Calculated properties

rhombohedral Ba9O24Sc2Si6 (No. 148) | r²SCAN | Vzz at the Sc nucleus: -0.24 ×10²¹ V/m² | scandium electric field gradient (EFG) asymmetry parameter: 0.00 | abs(CQ) for Sc: 1.30 MHz | highest nuclear quadrupole resonance frequency of scandium: 0.278 MHz | Vzz at the Si nucleus: -3.19 ×10²¹ V/m² | silicon electric field gradient (EFG) asymmetry parameter: 0.45
cubic CuRh5S8 (No. 216) | r²SCAN | Vzz at the Cu nucleus: 0.03 ×10²¹ V/m²
orthorhombic Ge4Hf2Nb3 (No. 62) | r²SCAN | Vzz at the Hf nucleus: 5.40 ×10²¹ V/m² | hafnium electric field gradient (EFG) asymmetry parameter: 0.52 | abs(CQ) for Hf: 440 MHz | highest nuclear quadrupole resonance frequency of hafnium: 91.5 MHz
Li2PbHgF8 (C2/m) | r²SCAN | Vzz at the Li nucleus: 0.081 ×10²¹ V/m² | abs(CQ) for Li: 0.079 MHz | highest nuclear quadrupole resonance frequency of lithium: 0.040 MHz | Vzz at the Pb nucleus: -23.0 ×10²¹ V/m² | lead electric field gradient (EFG) asymmetry parameter: 0.77
rhombohedral LaO12Sr3Ta3 (No. 160) | r²SCAN | Vzz at the La nucleus: -4.14 ×10²¹ V/m² | lanthanum electric field gradient (EFG) asymmetry parameter: 0.00 | abs(CQ) for La: 20.6 MHz | highest nuclear quadrupole resonance frequency of lanthanum: 4.41 MHz
LiBa4Pa3S12 (Im-3m) | r2SCAN+rVV10 | Vzz at the Li nucleus: 0.00 ×10²¹ V/m² | Vzz at the Ba nucleus: -2.16 ×10²¹ V/m² | barium electric field gradient (EFG) asymmetry parameter: 0.00 | abs(CQ) for Ba: 12.3 MHz | highest nuclear quadrupole resonance frequency of barium: 6.15 MHz | Vzz at the Pa nucleus: -12.0 ×10²¹ V/m²
rhombohedral GeMn4S8 (No. 166) | r²SCAN | Vzz at the Ge nucleus: -1.46 ×10²¹ V/m² | germanium electric field gradient (EFG) asymmetry parameter: 0.00 | abs(CQ) for Ge: 6.92 MHz | highest nuclear quadrupole resonance frequency of germanium: 1.15 MHz
orthorhombic Pt3Sb2 (No. 72) | r²SCAN | Vzz at the Sb nucleus: 13.7 ×10²¹ V/m² | antimony electric field gradient (EFG) asymmetry parameter: 0.25 | abs(CQ) for Sb: 180 MHz | highest nuclear quadrupole resonance frequency of antimony: 53.5 MHz